Computed values

compound & symmetry & theory & result \\
\hline
IrLiIn$_2$ intermetallic & Fm-3m & BEEF-vdW & unit cell volume (16 atoms) 283.4 Å³ \\
BaSrCd$_3$Hg intermetallic & R3m & r²SCAN & unit cell volume (hexagonal axes) 521.6 Å³; number of formula units Z 3 \\
2H-NbLiSe$_2$ & - & r²SCAN & unit cell volume (8 atoms) 145.8 Å³ \\
CaLu$_{2}$O$_{5}$Pb & Cmcm & GGA-PBEsol & unit cell volume (36 atoms) 510.8 Å³ \\
tetragonal SrBaHf2O6 & P4/mmm, No. 123 & LDA & unit cell volume (10 atoms) 135.5 Å³ \\
indium gallium arsenide In$_2$Ga$_3$As$_5$ & Imm2 & r²SCAN & unit cell volume 498.6 Å³; number of formula units Z 2 \\
TlLuPI & R3m & rev-vdW-DF2 & unit cell volume (hexagonal axes, Z = 3) 365.6 Å³ \\
SrAsH & R3m & GGA-PBEsol & unit cell volume (hexagonal axes, 9 atoms) 192.2 Å³ \\
BiSb$_3$Se$_2$Te$_4$ & R3m & r2SCAN+D3(BJ) & unit cell volume (hexagonal axes) 941.3 Å³; number of formula units Z 3; volume per atom 31.38 Å³ \\
fcc Pt & - & GGA-PBE & unit cell volume 62.57 Å³; number of atoms in the cell 4 \\
Sr$_3$Mg$_2$Au$_3$Sn intermetallic & Amm2 & r²SCAN & unit cell volume 475.7 Å³; number of atoms in the cell 18 \\
KAu3Sn2 & C2/m & r²SCAN & unit cell volume 643.4 Å³; number of atoms in the cell 24 \\
Ga$_5$P$_4$Sb & I-4m2 & GGA-PBEsol & unit cell volume 432.4 Å³; number of formula units Z 2 \\
FePd$_6$Au intermetallic & P4/mmm & GGA-PBEsol & unit cell volume 116.6 Å³; number of atoms in the cell 8; volume per atom 14.58 Å³ \\
Ag$_2$Ga$_5$ intermetallic & R-3m & r²SCAN & unit cell volume (hexagonal axes) 375.3 Å³; number of atoms in the cell 21 \\
WGeO$_4$ & P2/c & r²SCAN & unit cell volume (Z = 2) 167.6 Å³ \\
HfTiNbN3 & Imm2 & GGA-PBEsol & unit cell volume 125.3 Å³; number of formula units Z 2 \\
zinc-blende ZnTe & - & GGA-PBE & unit cell volume (Z = 4) 234.5 Å³ \\
IrPb & P63/mmc & SCAN+rVV10 & unit cell volume 81.41 Å³; number of atoms in the cell 4 \\
Pt$_8$Pd intermetallic & I4/mmm & r2SCAN+D3(BJ)-ATM+SOC & unit cell volume (18 atoms) 272.9 Å³; volume per atom 15.16 Å³ \\
C15 TiCo2 & Fd-3m & r²SCAN & unit cell volume 284.9 Å³; number of formula units Z 8 \\
IrNi5 & Cm & PET-OMat-S (machine-learned potential) & unit cell volume 138.8 Å³; number of atoms in the cell 12 \\
Zr$_2$Au$_3$In$_2$ intermetallic & R-3m & r²SCAN & unit cell volume (hexagonal axes, 21 atoms) 453.4 Å³; volume per atom 21.59 Å³ \\
SnZnCuAgTe$_4$ & I-4 & HSE06+D3 & unit cell volume 463.2 Å³; number of formula units Z 2 \\